Simulation summary

When Au₂NiZnO₆ in C2/c is calculated with r2SCAN+U, the density of states at the Fermi level is 0.40 per eV per atom.
When Sc4Te3Se in Cmmm is calculated with r²SCAN, the Sc 3d partial density of states at the Fermi level per eV per Sc atom is 1.11, the Te 5s partial density of states at the Fermi level per eV per Te atom is 0.005, the Te 5p partial density of states at the Fermi level per eV per Te atom is 0.059 and the Se 4p partial density of states at the Fermi level per eV per Se atom is 0.023.
When fluorite-type barium fluoride is calculated with GGA-PBEsol, the E_form is -3.91 eV per atom. As measured, it has a formation enthalpy of -1207.1 kJ/mol (298 K).
We ran r2SCAN+rVV10 on TiHSeCl in R3m and found that its volume per atom is 15.7 A^3/atom.
We ran r²SCAN on RuCo4NiTi2 in R-3m (remark: doubtful) and found that its volume per atom is 12.5 A^3/atom.
When Ba7SiN6 in Pbcn is calculated with r²SCAN, the theoretical band gap is 1.40 eV.
When Nb₂Ta₆Ti in P3̄m1 is calculated with MS-B86bl, the density of states N(E) averaged over approximately EF ± 0.4 eV is 1.379 states/eV per atom.
We ran HSE on InTlCl₂ in P4/mmm and found that its theoretical minimum direct band gap is 2.11 eV and its bandgap calculated with spin–orbit coupling (SOC) is 1.90 eV.